sodium hexafluoroarsenate [R3̄, #148] by HSE => net magnetic moment μ 0.0 Bohr magnetons per atom
CuAu-ordered Ga₀.₅Al₀.₅N [P4̄m2, #115] by GGA-PBEsol => compression modulus 194 GPa
W-Os compound W₂Os [I4/mcm, #140] by GGA-PBE => net magnetic moment μ 0.0 Bohr magnetons per atom
yttrium platinum silicide YPt₂Si₂ [P4/nmm, #129] by GGA-PBE => mean atomic volume 17 A^3/atom